First-principles data

Q: What does r2SCAN+rVV10 give for KRaHgAs in F-43m?
A: The conventional cell volume is 528.5 Å³ and the number of formula units Z is 4.

Q: What does r²SCAN give for TiFeRhSi in F-43m?
A: The unit cell volume is 204.5 Å³, the number of atoms in the cell is 16 and the volume per atom is 12.78 Å³.

Task: estimate the PBEsol result for Cd2HgTe3 in Cc.
Answer: unit cell volume (Z = 4) 824.0 Å³ and volume per atom 34.33 Å³

Task: estimate the HSE06 result for Sn3SSeTe in I4mm.
Answer: volume of the unit cell 343.7 Å³ and number of formula units Z 2

Q: What does revTPSS give for hcp Mg in P63/mmc?
A: The volume of the conventional unit cell (2 atoms) is 45.28 Å³ and the volume per atom is 22.64 Å³.

Q: What does SG4 give for YBiS in P4/nmm?
A: The cell volume V (Z = 2) is 147.4 Å³ and the volume per atom is 24.57 Å³.

Task: estimate the r²SCAN result for Fe5Si3 in P63/mcm.
Answer: unit cell volume 182.2 Å³ and number of formula units Z 2

Q: What does HSE06 give for Nd<sub>3</sub>Te<sub>4</sub> in I-43d?
A: The volume of the unit cell (Z = 4) is 861.8 Å³.

Q: What does r²SCAN give for HfHgS<sub>2</sub> in R-3m?
A: The conventional cell volume (hexagonal axes) is 334.9 Å³ and the number of formula units Z is 3.

Q: What does PBE+D3(BJ) give for ZrSnS<sub>4</sub> in P2/m?
A: The unit cell volume (Z = 1) is 132.9 Å³ and the volume per atom is 22.15 Å³.

Q: What does LDA give for Cu<sub>2</sub>ZnSnSe<sub>4</sub> in I-42m?
A: The unit cell volume is 352.8 Å³ and the number of atoms in the cell is 16.

Q: What does r²SCAN give for FrRb<sub>2</sub>Ga<sub>9</sub> in I-4m2?
A: The cell volume is 610.6 Å³ and the number of formula units Z is 2.

Q: What does rev-vdW-DF2 give for Fe<sub>8</sub>S<sub>4</sub>TeSe<sub>3</sub> in I4mm?
A: The unit cell volume is 559.5 Å³, the number of atoms in the cell is 32 and the volume per atom is 17.48 Å³.

Task: estimate the r2SCAN+rVV10 result for Au(AsF<sub>6</sub>)<sub>2</sub> in P-1.
Answer: conventional cell volume 194.7 Å³ and number of formula units Z 1

Task: estimate the PBEsol result for Cd<sub>2</sub>Pb<sub>2</sub>Sb<sub>3</sub>P in C2.
Answer: volume of the conventional unit cell 530.7 Å³ and number of formula units Z 2

Task: estimate the r²SCAN result for LiGaTiO4 in Imma.
Answer: cell volume V (Z = 4) 278.3 Å³ and volume per atom 9.940 Å³